DFT results

orthorhombic HfTi₂N₂(011) (space group Immm), terminated by Ti over N | DFT-r2SCAN | isotropic surface stress f (tensile positive) 2.8 N/m
cubic Ni₂Zn₃Ge(111) (space group Fd3̄m), terminated by half a layer of Ge over 3 Zn | DFT-r2SCAN | isotropic surface stress f (tensile positive) 1.4 N/m
orthorhombic zirconium disilicide(010) (space group Cmcm), terminated by Si over Zr | DFT-r2SCAN | isotropic surface stress f (tensile positive) 0.2 N/m
Ga2SbAs (space group I-42d), (001) surface, ending in half a plane of Ga over SbAs | r2SCAN+rVV10 | isotropic surface stress f (tensile positive) 0.3 N/m
orthorhombic TbZn₃(101) (space group Pnma), terminated by Zn over Tb | DFT-r2SCAN | isotropic surface stress f (tensile positive) 0.6 N/m
SbOF3 (space group P-1), (001) surface, ending in F over F | r2SCAN+rVV10 | isotropic surface stress f (tensile positive) 0.4 N/m
tetragonal indium monotelluride(110), terminated by half a layer of In over Te | r2SCAN+rVV10 | isotropic surface stress f (tensile positive) 0.1 N/m
orthorhombic Gd₄GeO₈(100) (space group Pnma), terminated by 2 O over Gd and Ge | DFT-r2SCAN | isotropic surface stress f (tensile positive) -0.5 N/m
tetragonal FePdTeO₆(100) (space group P4₂nm), terminated by O over 2 O | DFT-r2SCAN | isotropic surface stress f (tensile positive) 1.5 N/m
stannite-type CuZn₂GaS₄(001), terminated by half a layer of Zn over 2 S | DFT-r2SCAN | isotropic surface stress f (tensile positive) -0.2 N/m
tetragonal ZrMnRh₂(111) (space group P4/mmm), terminated by ZrMnRh₂ over ZrMnRh₂ | DFT-r2SCAN | isotropic surface stress f (tensile positive) 2.1 N/m